Simulation summary

Within r²SCAN+rVV10 with HSE06 band edges, cubic LaN(100) contacted by fcc Cu(100) (remark: this method failed a lab check: a barrier's change between two metals on one substrate) is found to have an n-type Schottky barrier of -0.285 eV and a p-type Schottky barrier of 0.927 eV.

Within r²SCAN+rVV10 with HSE06 band edges, antifluorite Na2O(111) contacted by orthorhombic NiGe(101) (remark: this method failed a lab check: a barrier's change between two metals on one substrate) is found to have an n-type Schottky barrier of 1.43 eV and a p-type Schottky barrier of 2.16 eV.

wurtz-stannite Cu2MgSiSe4(010) contacted by NiAs-type RhTe(10-11) was studied in r²SCAN+rVV10 with HSE06 band edges (remark: this method failed a lab check: a barrier's change between two metals on one substrate), where its n-type Schottky barrier equals 1.23 eV and its p-type Schottky barrier equals 0.88 eV.

NbSe2/monolayer GeSe was studied in r²SCAN+rVV10 with HSE06 band edges (remark: this method failed a lab check: a barrier's change between two contacts, against spectra), where its n-type Schottky barrier equals 1.80 eV and its p-type Schottky barrier equals 0.0653 eV.

PtSi on AlN(10-10) was studied in r²SCAN with HSE06 band edges (remark: this method failed its lab check), where its n-type Schottky barrier equals 2.49 eV and its p-type Schottky barrier equals 3.12 eV.

Within HSE06 hybrid DFT, O as an interstitial at the interface of TiSi(111) on Si(001) (1.12×10¹⁴ per cm²) (remark: another sort of site lies lower; this method puts another site lower; an idealized interface; the same calculation in r2SCAN failed its lab check) is found to have an n-type Schottky barrier height of 0.54 eV and a hole barrier height of 0.61 eV.

Within r²SCAN+rVV10 with HSE06 band edges, the TiAl(101)/WO3(001) interface is found to have an n-type Schottky barrier of -0.08 eV.

Within r²SCAN with HSE06 band edges, BaSi on Si(001), with segregated Pd (remark: this method failed its lab check) is found to have an n-type Schottky barrier of 0.50 eV and a p-type Schottky barrier of 0.62 eV.

Ag(100)/monolayer MoTe2 was studied in r²SCAN+rVV10 with HSE06 band edges (remark: this method failed a lab check: a barrier's change between two contacts, against spectra), where its n-type Schottky barrier equals 0.46 eV and its p-type Schottky barrier equals 0.916 eV.

the Ag(111)/LaOBr(001) interface was studied in r²SCAN+rVV10 with HSE06 band edges, where its n-type Schottky barrier equals 1.32 eV.

Within r²SCAN+rVV10 with HSE06 band edges, Mg(0001)/monolayer GaS (remark: this method failed a lab check: a barrier's change between two contacts, against spectra) is found to have an n-type Schottky barrier of 0.432 eV and a p-type Schottky barrier of 2.84 eV.

Within r²SCAN+rVV10 with HSE06 band edges, NiTe2/monolayer TiS3 (remark: this method failed a lab check: a barrier's change between two contacts, against spectra) is found to have an n-type Schottky barrier of 0.308 eV and a p-type Schottky barrier of 0.808 eV.

the interface between PtSi and Si(100), with segregated Hf was studied in r²SCAN with HSE06 band edges (remark: this method failed its lab check), where its n-type Schottky barrier equals 0.48 eV and its p-type Schottky barrier equals 0.64 eV.

hexagonal AgCoO2(0001) contacted by hexagonal Zr(0001) was studied in r²SCAN+rVV10 with HSE06 band edges (remark: this method failed a lab check: a barrier's change between two metals on one substrate), where its n-type Schottky barrier equals 1.49 eV and its p-type Schottky barrier equals 1.31 eV.

S in place of Ge at the interface of NiGe(212) on Ge(001) (1.55×10¹⁴ per cm²) was studied in r2SCAN meta-GGA (remark: a nearly equal site gives another shift; the Fermi level reaches a band edge; an idealized interface; this method failed its lab check), where its n-type Schottky barrier height equals 0.16 eV and its hole barrier height equals 0.20 eV.

Within r²SCAN+rVV10 with HSE06 band edges, rhombohedral NaTmS2(0001) contacted by tetragonal Ti5Si4(100) (remark: this method failed a lab check: a barrier's change between two metals on one substrate; 4f levels left out) is found to have an n-type Schottky barrier of 0.67 eV and a p-type Schottky barrier of 2.50 eV.

an a-Y0.8Zr0.2O0.97N0.42 gate dielectric on GaN was studied in r²SCAN with hybrid band edges (remark: a learned potential made the glass; this method failed a lab check: barrier for electrons), where its conduction band offset (Y0.8Zr0.2O0.97N0.42 relative to GaN) equals 1.024 eV.

Within r²SCAN+rVV10 with HSE06 band edges, orthorhombic P(010) contacted by body-centered cubic Ta(110) (remark: this method failed a lab check: a barrier's change between two metals on one substrate) is found to have an n-type Schottky barrier of -0.05 eV and a p-type Schottky barrier of 0.44 eV.

SiO2(001) [I-42d] contacted by tetragonal YSi2(001) was studied in r²SCAN+rVV10 with HSE06 band edges (remark: this method failed a lab check: a barrier's change between two metals on one substrate), where its n-type Schottky barrier equals 2.66 eV and its p-type Schottky barrier equals 5.17 eV.

tetragonal SnO2(110) contacted by B1 ErAs(100) was studied in r²SCAN+rVV10 with HSE06 band edges (remark: this method failed a lab check: a barrier's change between two metals on one substrate; 4f levels left out), where its n-type Schottky barrier equals -0.358 eV and its p-type Schottky barrier equals 3.21 eV.

B substituting for Si at the NiSi(101)/Si(111) interface (1.95×10¹⁴ per cm²) was studied in HSE06 hybrid DFT (remark: the Fermi level reaches a band edge; an idealized interface; the same calculation in r2SCAN failed its lab check), where its n-type Schottky barrier height equals 1.13 eV and its hole barrier height equals 0.03 eV.

Td-WTe2/monolayer ZrS2 was studied in r²SCAN+rVV10 with HSE06 band edges (remark: this method failed a lab check: a barrier's change between two contacts, against spectra), where its n-type Schottky barrier equals 0.263 eV and its p-type Schottky barrier equals 1.724 eV.

Within r²SCAN with HSE06 band edges, the interface between ZrGa and diamond(100) (remark: this method failed its lab check) is found to have an n-type Schottky barrier of 3.95 eV and a p-type Schottky barrier of 1.35 eV.

Within r²SCAN+rVV10 with HSE06 band edges, Fm-3m Pd(111) on Aea2 Si2CN4(100) (remark: this method failed a lab check: a barrier's change between two metals on one substrate) is found to have an n-type Schottky barrier of 3.68 eV and a p-type Schottky barrier of 2.09 eV.